Simulation summary

[DFT-PBEsol] Zn9Al2Ga (P-1): volume of the unit cell = 178.5 Å³, number of atoms in the cell = 12, volume per atom = 14.87 Å³
[DFT-r2SCAN] beryllium silicate (No. 122): unit-cell volume (28 atoms) = 226.8 Å³, volume per atom = 8.100 Å³
[SevenNet-0+D3(BJ) (machine-learned potential)] zirconium nitride chloride (No. 166): cell volume (hexagonal axes, Z = 6) = 314.4 Å³
[DFT-r2SCAN] Ir5Y2B4 (No. 65): unit cell volume (Z = 2) = 307.3 Å³
[DFT-r2SCAN] V7Fe (I4/mmm): unit cell volume (16 atoms) = 203.1 Å³, volume per atom = 12.70 Å³
[r2SCANh] Nb3Hf4Lu3O20 (No. 2): cell volume = 700.8 Å³, number of formula units Z = 2
[DFT-r2SCAN] AlIn2NSb2 (No. 119): volume of the conventional unit cell (Z = 2) = 307.5 Å³
[r2SCAN0] CrCa17Ba9O27 (No. 8): unit-cell volume (108 atoms) = 1700 Å³
[DFT-PBE] TaNbN (P4/nmm): volume of the unit cell (Z = 2) = 79.35 Å³
[DFT-r2SCAN] Nb2Pb4O9 (No. 176): cell volume (Z = 2) = 484.5 Å³
[DFT-PBE] Ti2PbSrO6 (No. 225): volume of the conventional unit cell = 495.1 Å³, number of formula units Z = 4, volume per atom = 12.38 Å³
[PET-OMAD-S+D3(BJ) (machine-learned potential)] TeSe5 (No. 1): unit cell volume = 141.1 Å³, number of formula units Z = 1